Computed values

When As2 Ba5 F10 Mn3 (P4mm) is calculated with r²SCAN+U, the volume of the conventional unit cell is 379.8 Å³, the number of formula units Z is 1 and the volume per atom is 18.99 Å³.